Computed values

rhombohedral Ge3O12Sn5 (R-3)
functional: r²SCAN
cell volume (hexagonal axes): 1918 Å³
number of formula units Z: 6

rhombohedral GaHgN3O6 (R3)
functional: HSE06
volume of the unit cell (hexagonal axes): 503.2 Å³
number of atoms in the cell: 33

tetragonal Li2O4S (I4/m)
functional: r2SCAN+rVV10
cell volume V: 790.7 Å³
number of atoms in the cell: 56
volume per atom: 14.12 Å³

orthorhombic AgAu2CaIn3Y2 (Amm2)
functional: r²SCAN
cell volume: 414.9 Å³
number of atoms in the cell: 18
volume per atom: 23.05 Å³

orthorhombic CsPbBr3 (Pnma)
functional: GGA-PBEsol
unit cell volume (20 atoms): 734.6 Å³

rocksalt ClRb
functional: r²SCAN
cell volume: 289.4 Å³
number of formula units Z: 4

orthorhombic In2N4SnZn (Pmn2_1)
functional: r²SCAN
cell volume (Z = 2): 232.5 Å³

hexagonal BInN2 (P-6m2)
functional: rVV10
unit cell volume (Z = 1): 62.50 Å³
volume per atom: 15.63 Å³

monoclinic Hg4Mg2S4SeTe (Cm)
functional: r²SCAN
unit-cell volume (Z = 2): 648.3 Å³

HgInAlO4 (Cm)
functional: MACE-MPA-0 (machine-learned potential)
cell volume V (14 atoms): 181.3 Å³

monoclinic ordered In0.5Al1.5O3 (Cm)
functional: GGA-PBE
cell volume V (20 atoms): 217.7 Å³

cubic Cs3FO4Te (P-43m)
functional: rMS-RPBEl
conventional cell volume (9 atoms): 266.7 Å³

monoclinic CdHfO7Si2 (C2)
functional: GGA-PBEsol
cell volume (Z = 2): 268.5 Å³

cubic ordered Al0.75Ga0.25As (P-43m)
functional: GGA-PBEsol
unit cell volume (8 atoms): 183.9 Å³

orthorhombic ClH2Li2P (Amm2)
functional: PBE+D3(BJ)
volume of the conventional unit cell: 166.1 Å³
number of atoms in the cell: 12
volume per atom: 13.84 Å³

orthorhombic Cu2Se4SnTl2 (Fmm2)
functional: r²SCAN
unit cell volume: 900.2 Å³
number of formula units Z: 4
volume per atom: 25.01 Å³